Computed values

crystal; symmetry; method; remark; result
BLi2Pt2; #127; DFT (PBEsol); -; net moment per formula unit 0.00 μB
Ac2Bi3LaTe2; #139; r2SCAN meta-GGA; -; total spin moment per formula unit 0.00 μB
Al2BFeTi3; #227; DFT (PBE); -; total magnetic moment per formula unit 0.00 μB
AgCa2CeS4; #10; DFT (PBEsol); another spin order may be lower; M_tot per f.u. 0.93 Bohr magnetons
KLi2Te2; I4/mmm; DFT (PBE); -; net magnetic moment 0.00 μB per formula unit
S2SiSr; #11; r2SCAN meta-GGA; -; magnetic moment 0.00 μB per formula unit
LaMnO4Rh; #2; r2SCAN+U; the magnetic order is undecided; magnetic moment per formula unit 2.29 μB
As4Th3; #220; r2SCAN meta-GGA; -; net magnetic moment 0.00 μB/formula unit
N2OZr6; #136; r2SCAN meta-GGA; -; net magnetic moment 0.00 μB/formula unit
ScTi3N5; Cm; r2SCAN+rVV10; -; total magnetic moment 0.00 μB/formula unit
Ca2NdO6Ru; #225; DFT (PBEsol); doubtful; net moment per formula unit 0.30 μB
Nb2Se3Te; #187; r2SCAN+rVV10; -; total magnetic moment 1.68 μB per formula unit
Pd6GeSiP; P-6; r2SCAN meta-GGA; -; total spin moment 0.00 μB per formula unit
O4TiV; #31; HSEsol; -; total spin moment per formula unit 1.00 μB
CrO6W; #123; DFT (PBE); -; total spin moment 0.25 μB/formula unit
Mg2HgF6; P-31m; r2SCAN meta-GGA; -; net magnetic moment 0.00 μB per formula unit
cubic antiperovskite CFe3Zn; -; r2SCAN+rVV10; -; total magnetic moment 6.92 μB per formula unit
Zr4As5; R-3m; r2SCAN meta-GGA; -; total magnetic moment 0.00 μB per formula unit
Pb2FeTaO6 (lead iron tantalate); #25; LDA+U; not the ground state; total magnetic moment 5.00 μB per formula unit
CoInK2O4; #8; LDA+U; -; total spin moment 0.00 μB per formula unit
Gd2ZrO5; C2/c; HSE06 hybrid DFT; -; magnetic moment 0.00 μB per formula unit
Ag6O8SSi; #141; r2SCAN meta-GGA; -; magnetic moment 0.00 μB/formula unit
BaMn2As2 (barium manganese arsenide); #139; HSEsol; in its own antiferromagnetic order; M_tot per f.u. 0.00 Bohr magnetons
In4IrLaLi; #123; r2SCAN meta-GGA; -; magnetic moment 0.00 μB per formula unit
TbTh2Al6; P6/mmm; r2SCAN meta-GGA; 4f moments left out; magnetic moment per formula unit 0.00 μB
BaGaHSi; #194; r2SCAN meta-GGA; -; magnetic moment 0.00 μB/formula unit
columbite-type manganese metavanadate; -; r2SCAN+U; -; net magnetic moment 5.00 μB per formula unit
N2Na2Zr; #164; r2SCAN+rVV10; -; total spin moment per formula unit 0.00 μB
Ba3Pd2S; #59; r2SCAN meta-GGA; -; total magnetic moment per formula unit 0.00 μB
Ag2HgSiSe4; I-4; r2SCAN+rVV10; -; magnetic moment 0.00 μB per formula unit
ZnIn2As2Se; Imm2; r2SCAN meta-GGA; -; total spin moment 0.00 μB per formula unit
cubic barium metaplumbate; -; DFT (PBE); -; total magnetic moment 0.00 μB per formula unit